{"compound": "4H-aluminium nitride", "system": "O_N defect, Wyckoff position 2b at (1/3, 2/3, 0.06), growth conditions that minimize the defect formation energy", "method": "r2SCAN with HSE06 band edges", "defect formation energy E^f for a mid-gap Fermi level [eV]": -0.29}